{"formula": "Zn2GeO4", "sg": "P4122", "xc": "r2SCAN", "unit-cell volume (28 atoms) [Å³]": 290.9, "volume per atom [Å³]": 10.39}
{"formula": "RuVSe", "sg": "F-43m, cubic", "xc": "PBE", "unit-cell volume (Z = 4) [Å³]": 200.0, "volume per atom [Å³]": 16.67}
{"formula": "CdHgS2", "sg": "P3m1", "xc": "PW91", "unit-cell volume (4 atoms) [Å³]": 103.7}
{"formula": "Pb2SnTiO6", "sg": "P4/mmm, tetragonal", "xc": "MACE-MPA-0 (machine-learned potential)", "unit-cell volume (Z = 1) [Å³]": 132.4}